Simulation summary

formula, space group, functional, remark, PbS–MgS mixing energy (Fm-3m endmembers as reference) [meV per atom]
Mg₃PbS₄, Pm-3m, PW91, doubtful: it includes the strain energy of another functional's geometry, 160.0